r2SCAN+U run on VNb4MgO12 (space group P1, #1) finished: conventional cell volume = 221.0 Å³, number of atoms in the cell = 18
PBE+D2 run on fluorite-type silica finished: conventional cell volume = 94.56 Å³, number of formula units Z = 4